{"compound": "antiperovskite AuCa3N", "method": "r²SCAN", "energy above hull [meV/atom]": 34, "cohesive energy [eV/atom]": 3.74, "states at Fermi level [per eV per atom]": 0.49, "unenhanced Sommerfeld coefficient [mJ/(mol K²)]": 5.75, "density [g/cm³]": 4.96, "formation energy with spin-orbit coupling [eV/atom]": -0.859}